First-principles data

HSE06 gives a (1 1 0)-oriented surface of tetragonal HfPd5In4 in P4/mmm, No. 123 (film thickness 9.4 Å) (remark: doubtful: it includes the strain energy of another functional's geometry) a surface formation energy of 0.99 J/m^2.